crystal  space group  method  result
Mn4SiTe2  I4/mmm  r2SCAN+rVV10  unit-cell volume 322.8 Å³; number of formula units Z 2
TiRu₃O₆  P1̄  r2SCAN+U  unit-cell volume (Z = 8) 878.4 Å³; volume per atom 10.98 Å³
Mg4Nb2O9  P-3c1  r2SCAN  unit-cell volume 321.6 Å³; number of formula units Z 2
HfSi5N8  R-3m  PBEsol  unit-cell volume (hexagonal axes, 42 atoms) 385.1 Å³
In₄TeSeS₂  Fmm2  PBEsol  unit-cell volume 856.7 Å³; number of formula units Z 4; volume per atom 26.77 Å³
Ti₂Pt₂BeSi  P2₁/m  r2SCAN+rVV10  unit-cell volume (Z = 2) 167.4 Å³
Y3ThSbO5  Imm2  r2SCAN  unit-cell volume 354.4 Å³; number of formula units Z 2
Ta₄SeS  P4/nmm  r2SCAN+D4  unit-cell volume (12 atoms) 217.3 Å³; volume per atom 18.11 Å³
MgCdZn  Imma  MACE-MPA-0 (machine-learned potential)  unit-cell volume 236.3 Å³; number of atoms in the cell 12; volume per atom 19.69 Å³
Lu₂ZrO₅  Cmcm  r2SCAN  unit-cell volume (32 atoms) 478.4 Å³; volume per atom 14.95 Å³
CdIn  Fd-3m  PET-OMat-S (machine-learned potential)  unit-cell volume 410.7 Å³; number of atoms in the cell 16
HfV₂N  P4/nmm  r2SCAN  unit-cell volume 103.9 Å³; number of formula units Z 2